DFT results

Q: What does DFT (r2SCAN) give for Ba2PtSnO6 (barium platinum tin oxide) (space group R-3m, #166)?
A: The energy above the ground-state hull is 64 meV atom⁻¹, the crystal binding energy relative to isolated atoms is 5.04 eV/atom, the mass density is 7.79 g/cm^3 and the formation enthalpy with spin-orbit coupling is -2.046 eV/atom.